Within r2SCAN+U, FeMg3O4 in #11 is found to have a hull distance of 12 meV atom⁻¹ and a ρ_calc of 4.19 g/cm³.